PET-OMat-S (machine-learned potential) gives Rh3NiCu2 (P4mm) a cell volume of 77.30 Å³ and a number of formula units Z of 1.
LDA gives H2As2ZrO6 (P-3) a unit cell volume of 134.6 Å³ and a number of formula units Z of 1.